According to MS1, rhombohedral sodium lanthanum hafnium oxide NaLaHf2O6 (space group R3) has a cell volume V (hexagonal axes, 30 atoms) of 397.1 Å³ and a volume per atom of 13.24 Å³.

According to PET-OMAD-S (machine-learned potential), tetragonal PdHg2 intermetallic (space group P4/mmm) has a cell volume V of 64.70 Å³ and a number of formula units Z of 1.

At the r2SCAN meta-GGA level, cubic VMnRuRh intermetallic (space group F-43m) shows a cell volume V (16 atoms) of 218.9 Å³.

At the DFT (PBE) level, GeTi2VO8 (space group Cmm2) shows a cell volume V of 246.8 Å³ and a number of atoms in the cell of 24.

At the HSE06 hybrid DFT level, Fr2MnI5Cl (space group I4mm) shows a cell volume V (18 atoms) of 780.3 Å³.

At the r2SCAN+rVV10 level, tetragonal Cs2MgIr8Al5Ge2 (space group I4/mmm) shows a cell volume V (36 atoms) of 644.0 Å³.

At the r2SCAN meta-GGA level, orthorhombic yttrium cobalt boride Y2CoB6 (space group Pbam) shows a cell volume V (36 atoms) of 376.9 Å³.

At the PET-OMat-S (machine-learned potential) level, cubic CdTe shows a cell volume V of 291.1 Å³ and a number of formula units Z of 4.

At the SevenNet-0 (machine-learned potential) level, LaSc2LuO6 (space group R32) shows a cell volume V (hexagonal axes) of 391.7 Å³ and a number of formula units Z of 3.

According to r2SCAN meta-GGA, monoclinic Sc3ZrRu intermetallic (space group C2/m) has a cell volume V (Z = 4) of 430.6 Å³.

At the PET-MAD-S 1.6 (machine-learned potential) level, RbTl3Ta2S2Br10 (space group Pmm2) shows a cell volume V (Z = 1) of 563.0 Å³.

According to r2SCAN+rVV10, monoclinic strontium lead selenide Sr5PbSe6 (space group C2/m) has a cell volume V (Z = 2) of 725.3 Å³ and a volume per atom of 30.22 Å³.

At the r2SCAN meta-GGA level, orthorhombic yttrium aluminum nitride Y2AlN3 (space group Immm) shows a cell volume V of 152.8 Å³ and a number of formula units Z of 2.

At the r2SCAN-L level, Rb2PtF4Cl2 (space group I4/mmm) shows a cell volume V (Z = 2) of 360.3 Å³ and a volume per atom of 20.02 Å³.

At the r2SCAN+rVV10 level, orthorhombic actinium platinum selenide Ac4PtSe3 (space group Cmmm) shows a cell volume V of 506.2 Å³ and a number of formula units Z of 2.

According to DFT (PBE), rhombohedral BVGe2 (space group R3m) (remark: not the ground state) has a cell volume V (hexagonal axes) of 210.6 Å³, a number of atoms in the cell of 12 and a volume per atom of 17.55 Å³.

According to r2SCAN meta-GGA, orthorhombic Fe6Ni5Rh intermetallic (space group Cmmm) has a cell volume V (24 atoms) of 276.7 Å³.

According to r2SCAN meta-GGA, tetragonal FeCuAl intermetallic (space group P4/nmm) has a cell volume V (Z = 2) of 74.03 Å³ and a volume per atom of 12.34 Å³.

At the DFT (PBEsol) level, D03 Fe3Ga shows a cell volume V of 185.0 Å³ and a number of atoms in the cell of 16.

According to GFN1-xTB (tight binding), triclinic Ga3AlP2SbAs (space group P1) has a cell volume V (16 atoms) of 379.2 Å³.

At the DFT (PBEsol) level, trigonal BaBiPO6 (space group P312) shows a cell volume V of 130.7 Å³ and a number of formula units Z of 1.

According to DFT (PBEsol), orthorhombic Fe2CoPt intermetallic (space group Pmmm) has a cell volume V of 48.63 Å³ and a number of formula units Z of 1.

At the HSE12 level, tetragonal InBAsSb (space group P4/mmm) shows a cell volume V of 80.78 Å³, a number of formula units Z of 1 and a volume per atom of 20.20 Å³.

According to r2SCAN meta-GGA, hexagonal Cu3Bi intermetallic (space group P63/mmc) has a cell volume V of 128.0 Å³, a number of atoms in the cell of 8 and a volume per atom of 16.00 Å³.

According to MS1, rhombohedral Sr2OS (space group R-3m) has a cell volume V (hexagonal axes) of 269.0 Å³ and a number of formula units Z of 3.

At the r2SCAN+D4 level, rhombohedral SbOF (space group R3) shows a cell volume V (hexagonal axes, 27 atoms) of 523.3 Å³.

At the r2SCAN meta-GGA level, monoclinic Mg3Y2Co2 intermetallic (space group P2/m) shows a cell volume V (7 atoms) of 150.7 Å³.

At the DFT (PBEsol) level, monoclinic Hg8S6TeSe (space group Pm) shows a cell volume V of 428.9 Å³ and a number of formula units Z of 1.

At the r2SCAN meta-GGA level, tetragonal Rb2ZrSCl4 (space group P4/mmm) shows a cell volume V (Z = 1) of 258.3 Å³.

At the PET-MAD-S 1.6 (machine-learned potential) level, rhombohedral Pb7C3Ge4 (space group R3m) shows a cell volume V (hexagonal axes, Z = 3) of 1103 Å³.

At the SevenNet-l3i5 (machine-learned potential) level, monoclinic ZrSiN2O (space group Cc) shows a cell volume V of 315.0 Å³ and a number of formula units Z of 4.

At the r2SCAN meta-GGA level, tetragonal Mo2Pt9Cu intermetallic (space group P4/mmm) shows a cell volume V of 180.2 Å³ and a number of atoms in the cell of 12.